First-principles data

Within hybrid DFT (HSE06), LiH2OCl [Pmma] is found to have a cell volume of 113.3 Å³ and a number of atoms in the cell of 10. tetragonal Ga2AgPd [P4/mmm, no. 123] was studied in HSE03, where its unit-cell volume (Z = 1) equals 63.64 Å³. Within r2SCAN+rVV10, trigonal W2RbCs3S8 [P-3m1, no. 164] is found to have a unit cell volume of 481.0 Å³ and a number of atoms in the cell of 14. AgGeTaO5 [C2/c] was studied in DFT (PBEsol), where its conventional cell volume (Z = 4) equals 418.6 Å³. Within r2SCAN+rVV10, InAl4Se7 [Pmn21] is found to have a unit cell volume (24 atoms) of 650.9 Å³. Within SevenNet-0 (machine-learned potential), Si7C [Pm] is found to have a unit cell volume of 139.4 Å³ and a number of atoms in the cell of 8. Within DFT (LDA), tetragonal Zn2Cu4Y [I4/mmm, no. 139] is found to have a unit-cell volume of 192.9 Å³ and a number of atoms in the cell of 14. RhIr2 [I4/mmm] was studied in DFT (PBE), where its volume of the unit cell (Z = 2) equals 86.04 Å³ and its volume per atom equals 14.34 Å³.